crystal & symmetry & method & cell volume (Z = 1) [Å³] \\
\hline
Cu3Ag3Sn2 & No. 99 & PET-OMat-S (machine-learned potential) & 137.9 \\